| compound | symmetry | method | unit cell volume (Z = 4) [Å³] |
|---|---|---|---|
| orthorhombic NbO5Ta | No. 62 | r2SCANh | 496.4 |